First-principles data

Formula, Space group, Case, Theory, Remark, Result, measured
triclinic C10H11NTe, P-1, -, r²SCAN+rVV10, -, calculated bandgap 3.02 eV, -
monoclinic LaBiS3, P21/m, -, r²SCAN+rVV10, -, 46 component of the elastic stiffness tensor in Voigt notation -1.1 GPa, -
orthorhombic ScInN2, Pmma, -, PBEsol, -, formation energy -0.90 eV per atom, -
monoclinic silver sulphite (001) surface, P21/c, slab thickness = 14.1 Å, PBEsol, -, CBM depth below vacuum 3.67 eV, -
orthorhombic Fe3Al2, Fdd2, under biaxial strain of -1.6% in the (010) plane, PBEsol, -, mean density of states in a window of roughly ±0.2 eV centred on EF 0.788 states/eV per atom; spin polarization around the Fermi energy -31.61 %; largest atomic spin magnetic moment 1.996 μB; direction-averaged in-plane stress σip (positive for tension) -5.005 GPa, -
RuPt2Al4, C2/m, -, r2SCAN, -, mean density of states in a window of roughly ±0.2 eV centred on EF 0.340 states/eV per atom; spin polarization around the Fermi energy -9.64 %; largest atomic spin magnetic moment 0.387 μB, -
monoclinic Sc2TiTe4, C2/m, -, r²SCAN+rVV10, -, average electron effective mass 0.84 m_0, -
monoclinic Y3NbFe8, Cm, "neutral Nb_{Fe} center (site 1 of 4), supercell size: 36 atoms, reference: pure elements", PBEsol, -, E_form 0.54 eV, -
monoclinic K2ScSbTe3S, Pm, -, r²SCAN+D3(BJ)-ATM, -, mean clamped-ion dielectric constant 8.318; orientationally averaged refractive index in the long-wavelength limit 2.884, -
tetragonal Ac2CuRuO6, I4/m, -, r²SCAN+U, -, mean atoms-in-molecules (AIM) charge on Cu 1.16 e; mean atoms-in-molecules (AIM) charge on Ac 2.29 e; mean atoms-in-molecules (AIM) charge on Ru 1.82 e; mean atoms-in-molecules (AIM) charge on O -1.26 e, -
rhombohedral Cs3K2LiSb2, R-3m, -, r2SCAN, -, formation energy -0.60 eV per atom, -
monoclinic SrScO(AsO4), C2/c, -, r²SCAN + spin-orbit coupling, -, r2SCAN band gap with spin-orbit coupling 3.57 eV, -
hexagonal Ba2Cu2AsP, P-6m2, -, r2SCAN, "metallic, and in good metals electrons carry most of the heat", "K/G 1.60; longitudinal speed of sound 4.37 km/s; S-wave velocity VS 2.55 km/s; average sound velocity 2.83 km/s; characteristic Debye temperature Θ 291 K; κph,min 0.63 W/(m·K)", -
Tl3Cu3Ta2S8, C2, -, r²SCAN+rVV10, -, thallium 6s occupation number per atom 1.9; centre of gravity of the occupied Tl 6s states with respect to the top of the valence band -4.49 eV; thallium 6p occupation number per atom 0.9; copper 3d occupation number per atom 9.6; centre of gravity of the occupied Cu 3d states with respect to the top of the valence band -2.07 eV; tantalum 5d occupation number per atom 3.8, -
P42/nmc Zn3P2(100)/Fm-3m SrF2(110), -, -, r²SCAN+rVV10, -, ideal work of separation (W_sep) 0.79 J m-2; minimum distance across the interface d_min 2.03 Å; interface dipole Δ 2.45 eV, -
monoclinic BaSe2F10, C2/c, -, r²SCAN+rVV10, -, average volume of barium atoms by Bader partitioning 22.7 Å^3; average volume of selenium atoms by Bader partitioning 11.7 Å^3; average volume of fluorine atoms by Bader partitioning 13.5 Å^3, -
chalcopyrite magnesium germanium phosphide, -, -, r²SCAN + spin-orbit coupling, -, relaxation-time-normalized electrical conductivity of the undoped crystal parallel to the a axis at 900 K 0.00017 ×10¹⁸ per Ω m s; intrinsic σ/τ along c at 900 K 0.00022 ×10¹⁸ per Ω m s, -
hexagonal Ba3Ga5, P63/mmc, -, r2SCAN, -, reflectivity for light of wavelength 450 nm 52 %; reflectivity for light of wavelength 550 nm 53 %; reflectivity for light of wavelength 633 nm 52 %; reflectivity for light of wavelength 650 nm 51 %, -
K3Sr2PuO6, C2/m, -, r²SCAN+U, -, magnetisation μ0M 0.17 T, -
Sr4BiAs, Cmcm, -, r2SCAN, -, formation energy -0.97 eV per atom, -
tetragonal PdAuAl2, P4/mmm, -, r2SCAN, -, real part of the dielectric constant at a wavelength of 633 nm -6.2; imaginary part of the dielectric function at 633 nm 22, -
triclinic NaCa2Si3O8(OH), P-1, "V_{Si} center, on the 2i (0.15, 0.55, 0.78) site", r²SCAN with HSE06 band edges, -, "zero-phonon line for electron capture in charge state -1 3.71 eV; reorganization energy for electron capture by the q = -1 defect 2.43 eV; Eem (radiative e⁻ capture, initial charge -1) 1.28 eV; PL FWHM (300 K, electron capture, initial charge -1) 1.02 eV", -
franklinite (ZFO), -, r2SCAN+U relaxed structure, PBEsol with its own U and V, -, site-resolved spin magnetic moment of Fe 3.95 μB, "ordered moment 4 μB (spinel, for Fe, extrapolated to 0 K)"
monoclinic Zr2Fe2GeSiC, Cm, -, r2SCAN, -, zirconium 4d density of states at the Fermi energy per eV per zirconium atom 0.42; iron 3d density of states at the Fermi energy per eV per iron atom 0.40; germanium 4s density of states at the Fermi energy per eV per germanium atom 0.006; germanium 4p density of states at the Fermi energy per eV per germanium atom 0.089; silicon 3p density of states at the Fermi energy per eV per silicon atom 0.10; carbon 2p density of states at the Fermi energy per eV per carbon atom 0.077, -